Compound	Symmetry	Method	Result
Sc₂CF₂ MXene	-	HSE06	unit cell volume 66.52 Å³; number of atoms in the cell 5; volume per atom 13.30 Å³
Hf8AlPb3	P422	HSE06	unit-cell volume (12 atoms) 270.9 Å³; volume per atom 22.58 Å³
BaPt2	Fd-3m	r²SCAN	unit cell volume (24 atoms) 510.0 Å³
orthorhombic Cs₂MgCdAsP	I2₁2₁2₁	HSE06	cell volume 743.4 Å³; number of formula units Z 4
orthorhombic CaAlO(BO₃)	Cccm	r²SCAN	cell volume V 728.0 Å³; number of formula units Z 8
tetragonal Ta₄BP	I422	r²SCAN	conventional cell volume (12 atoms) 174.5 Å³
Ni2Si3	P-3m1	r²SCAN	cell volume V (5 atoms) 62.10 Å³
hexagonal TiFe₆Ge₆	P6/mmm	PET-OMat-S (machine-learned potential)	cell volume 174.9 Å³; number of atoms in the cell 13
monoclinic ordered Ba₀.₃₇₅Sr₀.₆₂₅Sn₂	Pm	r²SCAN	cell volume 843.6 Å³; number of atoms in the cell 24
orthorhombic VPdPt	Imm2	r²SCAN	volume of the unit cell (6 atoms) 86.76 Å³
4Hb-tantalum disulphide	P6₃/mmc	rev-vdW-DF2	cell volume 227.8 Å³; number of formula units Z 4; volume per atom 18.98 Å³
trigonal InGaNAs	P3m1	SevenNet-l3i5 (machine-learned potential)	volume of the unit cell (Z = 1) 78.62 Å³